DFT results

When Ge2NbTiZr2 in P-4m2 is calculated with DFT-r2SCAN, the volume of the unit cell is 110.1 Å³ and the number of formula units Z is 1.
We ran DFT-r2SCAN on BeCuGaSe4Zn in I-4 and found that its unit cell volume is 333.0 Å³ and its number of formula units Z is 2.
We ran PW91 on RuSi2 in Fm-3m and found that its unit cell volume (Z = 4) is 184.5 Å³ and its volume per atom is 15.38 Å³.
When Ca2Hg3Sr in P-3m1 is calculated with MACE-MPA-0 (machine-learned potential), the unit cell volume (6 atoms) is 176.5 Å³ and the volume per atom is 29.42 Å³.
We ran PET-OMat-S (machine-learned potential) on B4WY in P6/mmm and found that its volume of the conventional unit cell (Z = 1) is 60.66 Å³ and its volume per atom is 10.11 Å³.
We ran DFT-PBEsol on Al5HfRh2 in I4/mmm and found that its unit cell volume is 243.1 Å³, its number of atoms in the cell is 16 and its volume per atom is 15.19 Å³.
We ran r2SCAN+rVV10 on Na3AgO2 in Ibam and found that its conventional cell volume is 341.5 Å³ and its number of formula units Z is 4.
When AgScTe2 in P-421m is calculated with DFT-r2SCAN, the volume of the conventional unit cell (8 atoms) is 215.3 Å³ and the volume per atom is 26.91 Å³.
We ran DFT-PBE on C3NbTa2 in Immm and found that its unit cell volume (Z = 2) is 134.6 Å³.
We ran SevenNet-l3i5 (machine-learned potential) on Al2Ga2S5Se in C2 and found that its unit-cell volume is 374.3 Å³ and its number of formula units Z is 2.
We ran DFT-PBEsol on O8Rb2Se2Sr in R-3m and found that its cell volume (hexagonal axes) is 626.7 Å³ and its number of atoms in the cell is 39.
We ran DFT-r2SCAN on HgS2Se2TeZn4 in Pm and found that its cell volume is 469.9 Å³ and its number of formula units Z is 2.